Simulation summary

Hf₂Pd in I4/mcm | GGA-PBE | total magnetic moment per atom 0.0 μ_B/atom